Simulation summary

Calculations on TiNb2N3 (P-6m2) with GGA-PBEsol yield a unit cell volume of 61.70 Å³ and a number of atoms in the cell of 6.
With r²SCAN+rVV10, we obtain for ScTiCo4 (F-43m) a unit cell volume of 295.2 Å³ and a number of formula units Z of 4.
With PET-OMat-S (machine-learned potential), we obtain for TaSi5C6 (P3m1) a unit cell volume (12 atoms) of 133.4 Å³ and a volume per atom of 11.12 Å³.
With revTPSS, we obtain for alamosite (PbSiO3) a unit cell volume (60 atoms) of 901.8 Å³.
Calculations on Ge2InSb3Se8 (C222) with PET-OMat-S (machine-learned potential) yield a unit cell volume (Z = 2) of 739.8 Å³.
Calculations on AuTeI3 (C2/m) with r²SCAN+rVV10 yield a unit cell volume of 764.8 Å³, a number of atoms in the cell of 20 and a volume per atom of 38.24 Å³.
Calculations on Co4CuIn3 (P4/mmm) with GGA-PBEsol yield a unit cell volume of 109.3 Å³ and a number of atoms in the cell of 8.
Calculations on BaMgSn2Te4 (P2/m) with r²SCAN yield a unit cell volume of 273.8 Å³, a number of atoms in the cell of 8 and a volume per atom of 34.22 Å³.
Calculations on K2BC3N3 (Fdd2) with HSE yield a unit cell volume (Z = 8) of 1318 Å³.
Calculations on La3Si2N3O4 (Immm) with vdW-DF-cx yield a unit cell volume (Z = 2) of 284.1 Å³.
Calculations on La2Rh5Sb2 (P4/mmm) with r²SCAN yield a unit cell volume (9 atoms) of 182.8 Å³.
With vdW-DF3-opt2, we obtain for Ba2SmInTe5 (Cmc2_1) a unit cell volume of 1298 Å³ and a number of atoms in the cell of 36.